Computed values

- Co2B in I4/mcm: PBEsol volume of the conventional unit cell 100.3 Å³, number of formula units Z 4
- In5GaAl4P6Sb4 in Cm: SG4 volume of the conventional unit cell (40 atoms) 1041 Å³
- As4Cu3RuSr2 in C222, orthorhombic: r2SCAN volume of the conventional unit cell 393.4 Å³, number of formula units Z 2
- CGeSn2 in P-4m2, tetragonal: LAK volume of the conventional unit cell 182.6 Å³, number of formula units Z 2, volume per atom 22.82 Å³
- LaHfNbO5 in Pca21: r2SCAN volume of the conventional unit cell 434.9 Å³, number of formula units Z 4
- CGe2Si6Sn3 in C2, monoclinic: PBEsol volume of the conventional unit cell 514.8 Å³, number of formula units Z 2
- AlB2-type TiB2 in P6/mmm: PBE volume of the conventional unit cell (Z = 1) 25.68 Å³, volume per atom 8.560 Å³
- BMgRh3 in Pm-3m, cubic: MACE-MPA-0 (machine-learned potential) volume of the conventional unit cell (5 atoms) 68.68 Å³